Calculated properties

formula, symmetry, method, result
KCu2SbSe4, I-42m, DFT-HSE06, cell volume 428.6 Å³; number of atoms in the cell 16
trigonal Zn3CdAt8, P-3m1, HSE06+D3, cell volume 438.3 Å³; number of formula units Z 1
orthorhombic CdMg3S2Te2, Cmm2, SevenNet-0 (machine-learned potential), cell volume 460.6 Å³; number of formula units Z 2
orthorhombic RbAuS, Cmcm, DFT-PBEsol, cell volume 352.6 Å³; number of atoms in the cell 12